Computed values

formula	space group	functional	result
CaBiO3	R3	DFT (r2SCAN)	largest longitudinal piezoelectric stress constant 0.72 C/m2; piezoelectric coefficient d33 maximized over crystal orientation 7.0 pC/N; largest shear piezoelectric modulus d 14.3 pC/N; magnitude of the piezoelectric charge constant under hydrostatic pressure 5.7 pC/N; maximum longitudinal piezoelectric voltage coefficient 35.2 mV m/N; square of the maximum thickness-mode electromechanical coupling factor 2.6 %
LaCaAsSe	R3m, rhombohedral	r²SCAN+rVV10 and r²SCAN	largest longitudinal piezoelectric stress constant 0.11 C/m2; piezoelectric coefficient d33 maximized over crystal orientation 1.1 pC/N; largest shear piezoelectric modulus d 2.4 pC/N; magnitude of the piezoelectric charge constant under hydrostatic pressure 0.5 pC/N; maximum longitudinal piezoelectric voltage coefficient 6.8 mV m/N; square of the maximum thickness-mode electromechanical coupling factor 0.1 %
Cu6GeWS8	P63mc	DFT (r2SCAN)	largest longitudinal piezoelectric stress constant 0.00 C/m2; piezoelectric coefficient d33 maximized over crystal orientation 0.1 pC/N; largest shear piezoelectric modulus d 0.2 pC/N; magnitude of the piezoelectric charge constant under hydrostatic pressure 0.2 pC/N; maximum longitudinal piezoelectric voltage coefficient 1.5 mV m/N; square of the maximum thickness-mode electromechanical coupling factor 0.0 %
CaO₂	Pna2₁, orthorhombic	DFT (r2SCAN)	largest longitudinal piezoelectric stress constant 0.29 C/m2; piezoelectric coefficient d33 maximized over crystal orientation 2.5 pC/N; largest shear piezoelectric modulus d 2.6 pC/N; magnitude of the piezoelectric charge constant under hydrostatic pressure 1.2 pC/N; maximum longitudinal piezoelectric voltage coefficient 29.7 mV m/N; square of the maximum thickness-mode electromechanical coupling factor 0.7 %
MoSrF₇	P2₁, monoclinic	r²SCAN+U and HSE06	largest longitudinal piezoelectric stress constant 0.12 C/m2; piezoelectric coefficient d33 maximized over crystal orientation 2.0 pC/N; largest shear piezoelectric modulus d 5.0 pC/N; magnitude of the piezoelectric charge constant under hydrostatic pressure 0.1 pC/N; maximum longitudinal piezoelectric voltage coefficient 23.2 mV m/N; square of the maximum thickness-mode electromechanical coupling factor 0.2 %
Na₃P₃O₆N₃H₃·H₂O	C2, monoclinic	DFT (r2SCAN)	largest longitudinal piezoelectric stress constant 0.11 C/m2; piezoelectric coefficient d33 maximized over crystal orientation 2.2 pC/N; largest shear piezoelectric modulus d 4.9 pC/N; magnitude of the piezoelectric charge constant under hydrostatic pressure 0.4 pC/N; maximum longitudinal piezoelectric voltage coefficient 47.3 mV m/N; square of the maximum thickness-mode electromechanical coupling factor 0.3 %
sulvanite-type VCu₃Te₄	P4̄3m, cubic	r²SCAN+rVV10 and r²SCAN	largest longitudinal piezoelectric stress constant 0.16 C/m2; piezoelectric coefficient d33 maximized over crystal orientation 3.4 pC/N; largest shear piezoelectric modulus d 5.9 pC/N; magnitude of the piezoelectric charge constant under hydrostatic pressure 0.0 pC/N; maximum longitudinal piezoelectric voltage coefficient 33.6 mV m/N; square of the maximum thickness-mode electromechanical coupling factor 0.4 %
AgZn2AlTe4	I-42m	r²SCAN+rVV10 and r²SCAN	largest longitudinal piezoelectric stress constant 0.00 C/m2; piezoelectric coefficient d33 maximized over crystal orientation 0.1 pC/N; largest shear piezoelectric modulus d 1.5 pC/N; magnitude of the piezoelectric charge constant under hydrostatic pressure 0.0 pC/N; maximum longitudinal piezoelectric voltage coefficient 1.0 mV m/N; square of the maximum thickness-mode electromechanical coupling factor 0.0 %
InRuNbMg	F4̄3m, cubic	DFT (r2SCAN)	largest longitudinal piezoelectric stress constant 3.73 C/m2; piezoelectric coefficient d33 maximized over crystal orientation 25.3 pC/N; largest shear piezoelectric modulus d 43.9 pC/N; magnitude of the piezoelectric charge constant under hydrostatic pressure 0.0 pC/N; maximum longitudinal piezoelectric voltage coefficient 41.2 mV m/N; square of the maximum thickness-mode electromechanical coupling factor 10.5 %
GaScBa₂S₅	Cmc2₁, orthorhombic	r²SCAN+rVV10 and r²SCAN	largest longitudinal piezoelectric stress constant 0.12 C/m2; piezoelectric coefficient d33 maximized over crystal orientation 6.1 pC/N; largest shear piezoelectric modulus d 10.7 pC/N; magnitude of the piezoelectric charge constant under hydrostatic pressure 1.7 pC/N; maximum longitudinal piezoelectric voltage coefficient 55.6 mV m/N; square of the maximum thickness-mode electromechanical coupling factor 0.2 %
CdZnS2	Pmc21	DFT (r2SCAN)	largest longitudinal piezoelectric stress constant 0.33 C/m2; piezoelectric coefficient d33 maximized over crystal orientation 4.9 pC/N; largest shear piezoelectric modulus d 8.6 pC/N; magnitude of the piezoelectric charge constant under hydrostatic pressure 0.7 pC/N; maximum longitudinal piezoelectric voltage coefficient 59.0 mV m/N; square of the maximum thickness-mode electromechanical coupling factor 1.1 %
AgHg2AlS4	I-42m	DFT (r2SCAN)	largest longitudinal piezoelectric stress constant 0.73 C/m2; piezoelectric coefficient d33 maximized over crystal orientation 15.7 pC/N; largest shear piezoelectric modulus d 34.0 pC/N; magnitude of the piezoelectric charge constant under hydrostatic pressure 0.0 pC/N; maximum longitudinal piezoelectric voltage coefficient 99.7 mV m/N; square of the maximum thickness-mode electromechanical coupling factor 3.8 %
Cd₂HgTe₂Se	Cmc2₁, orthorhombic	r²SCAN+rVV10 and r²SCAN	largest longitudinal piezoelectric stress constant 0.18 C/m2; piezoelectric coefficient d33 maximized over crystal orientation 5.6 pC/N; largest shear piezoelectric modulus d 10.1 pC/N; magnitude of the piezoelectric charge constant under hydrostatic pressure 2.1 pC/N; maximum longitudinal piezoelectric voltage coefficient 45.1 mV m/N; square of the maximum thickness-mode electromechanical coupling factor 0.3 %
CdMg₂O₃	Cc, monoclinic	DFT (r2SCAN)	largest longitudinal piezoelectric stress constant 0.93 C/m2; piezoelectric coefficient d33 maximized over crystal orientation 7.4 pC/N; largest shear piezoelectric modulus d 13.2 pC/N; magnitude of the piezoelectric charge constant under hydrostatic pressure 0.5 pC/N; maximum longitudinal piezoelectric voltage coefficient 103 mV m/N; square of the maximum thickness-mode electromechanical coupling factor 6.6 %
Zr₃PbO₈	I4̄2m, tetragonal	DFT (r2SCAN)	largest longitudinal piezoelectric stress constant 2.79 C/m2; magnitude of the piezoelectric charge constant under hydrostatic pressure 0.0 pC/N; maximum longitudinal piezoelectric voltage coefficient 98.9 mV m/N; square of the maximum thickness-mode electromechanical coupling factor 6.1 %
wurtzite-derived Mg₂SbN₃	-	DFT (r2SCAN)	largest longitudinal piezoelectric stress constant 1.39 C/m2; piezoelectric coefficient d33 maximized over crystal orientation 10.9 pC/N; largest shear piezoelectric modulus d 12.9 pC/N; magnitude of the piezoelectric charge constant under hydrostatic pressure 1.6 pC/N; maximum longitudinal piezoelectric voltage coefficient 97.1 mV m/N; square of the maximum thickness-mode electromechanical coupling factor 9.7 %
BaPdO3	P63mc	DFT (r2SCAN)	largest longitudinal piezoelectric stress constant 1.98 C/m2; piezoelectric coefficient d33 maximized over crystal orientation 15.2 pC/N; largest shear piezoelectric modulus d 29.3 pC/N; magnitude of the piezoelectric charge constant under hydrostatic pressure 18.0 pC/N; maximum longitudinal piezoelectric voltage coefficient 100 mV m/N; square of the maximum thickness-mode electromechanical coupling factor 9.9 %
GaSiAsS	P3m1	r²SCAN+rVV10 and r²SCAN	largest longitudinal piezoelectric stress constant 0.10 C/m2; piezoelectric coefficient d33 maximized over crystal orientation 2.3 pC/N; largest shear piezoelectric modulus d 2.7 pC/N; magnitude of the piezoelectric charge constant under hydrostatic pressure 1.4 pC/N; maximum longitudinal piezoelectric voltage coefficient 43.5 mV m/N; square of the maximum thickness-mode electromechanical coupling factor 0.2 %
NiGdSb	F4̄3m, cubic	r²SCAN and HSE06	largest longitudinal piezoelectric stress constant 0.43 C/m2; piezoelectric coefficient d33 maximized over crystal orientation 4.7 pC/N; largest shear piezoelectric modulus d 8.1 pC/N; magnitude of the piezoelectric charge constant under hydrostatic pressure 0.0 pC/N; maximum longitudinal piezoelectric voltage coefficient 27.8 mV m/N; square of the maximum thickness-mode electromechanical coupling factor 0.7 %
AlZnON	Pmc2₁, orthorhombic	DFT (r2SCAN)	largest longitudinal piezoelectric stress constant 1.43 C/m2; piezoelectric coefficient d33 maximized over crystal orientation 6.3 pC/N; largest shear piezoelectric modulus d 8.5 pC/N; magnitude of the piezoelectric charge constant under hydrostatic pressure 1.6 pC/N; maximum longitudinal piezoelectric voltage coefficient 72.4 mV m/N; square of the maximum thickness-mode electromechanical coupling factor 8.0 %
Cr₄AlCoS₈	F4̄3m, cubic	r²SCAN and HSE06	largest longitudinal piezoelectric stress constant 0.20 C/m2; piezoelectric coefficient d33 maximized over crystal orientation 2.0 pC/N; largest shear piezoelectric modulus d 3.4 pC/N; magnitude of the piezoelectric charge constant under hydrostatic pressure 0.0 pC/N; maximum longitudinal piezoelectric voltage coefficient 18.2 mV m/N; square of the maximum thickness-mode electromechanical coupling factor 0.2 %
half-Heusler TiRhSb	F-43m	DFT (r2SCAN)	largest longitudinal piezoelectric stress constant 1.05 C/m2; piezoelectric coefficient d33 maximized over crystal orientation 8.0 pC/N; largest shear piezoelectric modulus d 13.8 pC/N; magnitude of the piezoelectric charge constant under hydrostatic pressure 0.0 pC/N; maximum longitudinal piezoelectric voltage coefficient 33.1 mV m/N; square of the maximum thickness-mode electromechanical coupling factor 2.0 %
C₂H₈Cl₂MnN₄O₂	Iba2, orthorhombic	r²SCAN+rVV10 and HSE06	largest longitudinal piezoelectric stress constant 0.16 C/m2; square of the maximum thickness-mode electromechanical coupling factor 1.5 %; maximum clamped-film piezoelectric constant e31,f 0.32 C/m2; maximum energy harvesting figure of merit 1.5 GPa
Ba₄SbAsO	I4mm, tetragonal	r²SCAN+rVV10 and r²SCAN	largest longitudinal piezoelectric stress constant 0.40 C/m2; piezoelectric coefficient d33 maximized over crystal orientation 7.9 pC/N; largest shear piezoelectric modulus d 7.4 pC/N; magnitude of the piezoelectric charge constant under hydrostatic pressure 2.8 pC/N; maximum longitudinal piezoelectric voltage coefficient 53.1 mV m/N; square of the maximum thickness-mode electromechanical coupling factor 1.6 %